{"formula": "hexagonal Al3Ni2U", "sg": "P6/mmm", "xc": "DFT-r2SCAN", "electrons per atom (filled shells, U 6d)": 3.0, "band centre from the Fermi level (filled shells, U 6d) [eV]": -2.57, "electrons per atom (filled shells, U 5f)": 2.8, "band centre from the Fermi level (filled shells, U 5f) [eV]": -0.64, "electrons per atom (filled shells, Ni 3d)": 8.9, "band centre from the Fermi level (filled shells, Ni 3d) [eV]": -2.12}
{"formula": "monoclinic Ga5Pd2Y4", "sg": "P2/m", "xc": "DFT-r2SCAN", "electrons per atom (filled shells, Ga 4p)": 2.2, "band centre from the Fermi level (filled shells, Ga 4p) [eV]": -2.42}
{"formula": "monoclinic PuNa3Cl8", "sg": "P2", "xc": "r2SCAN+U", "electrons per atom (filled shells, Pu 6d)": 2.2, "electrons per atom (filled shells, Pu 5f)": 4.8, "band centre from the valence band top (filled shells, Pu 5f) [eV]": -1.42, "electrons per atom (filled shells, Cl 3p)": 5.4, "band centre from the valence band top (filled shells, Cl 3p) [eV]": -1.24}
{"formula": "Ba4Sr2Y3Sb3O18", "sg": "P1", "xc": "DFT-r2SCAN", "electrons per atom (filled shells, Ba 5p)": 5.9, "band centre from the valence band top (filled shells, Ba 5p) [eV]": -10.41, "electrons per atom (filled shells, Y 4d)": 1.4, "band centre from the valence band top (filled shells, Y 4d) [eV]": -2.34, "electrons per atom (filled shells, Sb 5s)": 0.7, "band centre from the valence band top (filled shells, Sb 5s) [eV]": -7.16}
{"formula": "orthorhombic strontium tetrahydroborate (Sr(BH4)2)", "sg": "Pbcn", "xc": "DFT-r2SCAN", "electrons per atom (filled shells, B 2p)": 2.9, "band centre from the valence band top (filled shells, B 2p) [eV]": -1.02, "electrons per atom (filled shells, H 1s)": 1.0, "band centre from the valence band top (filled shells, H 1s) [eV]": -2.18}
{"formula": "trigonal Bi2SrO6", "sg": "P-31m", "xc": "DFT-r2SCAN", "electrons per atom (filled shells, Bi 6s)": 1.0, "band centre from the valence band top (filled shells, Bi 6s) [eV]": -8.20, "electrons per atom (filled shells, Bi 6p)": 1.1, "band centre from the valence band top (filled shells, Bi 6p) [eV]": -3.35, "electrons per atom (filled shells, O 2p)": 5.0, "band centre from the valence band top (filled shells, O 2p) [eV]": -1.43}
{"formula": "monoclinic InCsI4", "sg": "P2_1/c", "xc": "r2SCAN+rVV10", "electrons per atom (filled shells, Cs 5p)": 6.0, "band centre from the valence band top (filled shells, Cs 5p) [eV]": -7.57, "electrons per atom (filled shells, In 5s)": 1.0, "band centre from the valence band top (filled shells, In 5s) [eV]": -5.80, "electrons per atom (filled shells, In 5p)": 1.7, "electrons per atom (filled shells, I 5p)": 5.3}
{"formula": "orthorhombic CuAgGe2Te4", "sg": "Fmm2", "xc": "r2SCAN+rVV10", "electrons per atom (filled shells, Ge 4p)": 2.4, "electrons per atom (filled shells, Te 5s)": 1.8, "band centre from the Fermi level (filled shells, Te 5s) [eV]": -11.67, "electrons per atom (filled shells, Te 5p)": 4.3, "band centre from the Fermi level (filled shells, Te 5p) [eV]": -3.21}
{"formula": "tetragonal Pt12Mn3Mg", "sg": "P4/mmm", "xc": "DFT-r2SCAN", "electrons per atom (filled shells, Mn 3d)": 5.5, "band centre from the Fermi level (filled shells, Mn 3d) [eV]": -2.85, "electrons per atom (filled shells, Pt 5d)": 9.0, "band centre from the Fermi level (filled shells, Pt 5d) [eV]": -3.44}
{"formula": "triclinic Ca5TiSn4B10O30", "sg": "P-1", "xc": "DFT-r2SCAN", "electrons per atom (filled shells, B 2p)": 1.0, "band centre from the valence band top (filled shells, B 2p) [eV]": -4.18, "electrons per atom (filled shells, O 2p)": 5.0, "band centre from the valence band top (filled shells, O 2p) [eV]": -2.52}
{"formula": "MgZr", "sg": "P-3m1", "xc": "DFT-r2SCAN", "electrons per atom (filled shells, Zr 4d)": 3.2, "band centre from the Fermi level (filled shells, Zr 4d) [eV]": -1.50}
{"formula": "Mg6Sn2Ge", "sg": "P-3m1", "xc": "DFT-r2SCAN", "electrons per atom (filled shells, Ge 4p)": 4.6, "band centre from the valence band top (filled shells, Ge 4p) [eV]": -2.65}
{"formula": "Li2FeV(P2O7)2", "sg": "P1", "xc": "r2SCAN+U", "electrons per atom (filled shells, O 2p)": 5.1, "band centre from the valence band top (filled shells, O 2p) [eV]": -4.49}
{"formula": "C16H18BrNO4", "sg": "P21", "xc": "r2SCAN+rVV10", "electrons per atom (filled shells, C 2p)": 2.8, "band centre from the valence band top (filled shells, C 2p) [eV]": -4.50, "electrons per atom (filled shells, H 1s)": 0.7, "band centre from the valence band top (filled shells, H 1s) [eV]": -4.95, "electrons per atom (filled shells, O 2p)": 4.4, "band centre from the valence band top (filled shells, O 2p) [eV]": -3.55}
{"formula": "orthorhombic Ga8In3", "sg": "Immm", "xc": "DFT-r2SCAN", "electrons per atom (filled shells, In 5s)": 1.3, "band centre from the Fermi level (filled shells, In 5s) [eV]": -3.94, "electrons per atom (filled shells, In 5p)": 1.3, "band centre from the Fermi level (filled shells, In 5p) [eV]": -3.79, "electrons per atom (filled shells, Ga 4s)": 1.1, "band centre from the Fermi level (filled shells, Ga 4s) [eV]": -6.21}
{"formula": "rhombohedral SnAs2Po4", "sg": "R-3m", "xc": "r2SCAN+rVV10", "electrons per atom (filled shells, Sn 5p)": 2.1, "band centre from the Fermi level (filled shells, Sn 5p) [eV]": -3.44, "electrons per atom (filled shells, Po 6p)": 4.0, "band centre from the Fermi level (filled shells, Po 6p) [eV]": -2.95}